Computed values

DFT-PBE predicts that WNiSiP (P6₃mc, No. 186) has a volume of the conventional unit cell (Z = 2) of 110.3 Å³.
r2SCAN+D3(BJ) predicts that NbWSe4 (Cm) has a volume of the conventional unit cell of 253.1 Å³ and a number of formula units Z of 2.
DFT-r2SCAN predicts that Sr₂LiO₂I (R-3m, No. 166) has a volume of the conventional unit cell (hexagonal axes) of 428.5 Å³ and a number of formula units Z of 3.
r2SCAN+rVV10 predicts that MgGaAt₅ (P-1, No. 2) has a volume of the conventional unit cell of 563.2 Å³ and a number of atoms in the cell of 14.
DFT-r2SCAN predicts that PdPtAg (P3m1) has a volume of the conventional unit cell (3 atoms) of 46.98 Å³.
r2SCAN+rVV10 predicts that CaLa₃Ga₄ (Pmmn, No. 59) has a volume of the conventional unit cell of 434.1 Å³ and a number of atoms in the cell of 16.
DFT-PBEsol predicts that ULa₂O₆ (P-3m1, No. 164) has a volume of the conventional unit cell (9 atoms) of 127.6 Å³.
r2SCAN+rVV10 gives Ca₄Ta₆O₁₉ (I23, No. 197) a volume of the conventional unit cell (Z = 2) of 784.2 Å³ and a volume per atom of 13.52 Å³.
HSE06+D3 predicts that Y₁₂BiIn₁₁S₃₆ (Pm, No. 6) has a volume of the conventional unit cell (60 atoms) of 1585 Å³.
DFT (LDA) predicts that GeSn₂C₂ (Imm2, No. 44) has a volume of the conventional unit cell of 338.5 Å³ and a number of formula units Z of 4.
DFT-PBEsol predicts that BaZrN₂ (R-3m, No. 166) has a volume of the conventional unit cell (hexagonal axes) of 186.9 Å³ and a number of formula units Z of 3.
SCAN+rVV10 predicts that MnAl5 (P-62m) has a volume of the conventional unit cell (Z = 1) of 83.82 Å³ and a volume per atom of 13.97 Å³.
DFT-r2SCAN predicts that LaMg₉Pd₃ (C2/m, No. 12) has a volume of the conventional unit cell (26 atoms) of 532.7 Å³ and a volume per atom of 20.49 Å³.
MACE-MPA-0 (machine-learned potential) predicts that VMoF₆ (R-3, No. 148) has a volume of the conventional unit cell (hexagonal axes) of 343.8 Å³, a number of formula units Z of 3 and a volume per atom of 14.33 Å³.
DFT-r2SCAN predicts that Nb₅Co₃ (Im-3m, No. 229) has a volume of the conventional unit cell (16 atoms) of 247.2 Å³.
DFT-r2SCAN gives Fe2Co3Si (Cmmm) a volume of the conventional unit cell (12 atoms) of 133.7 Å³.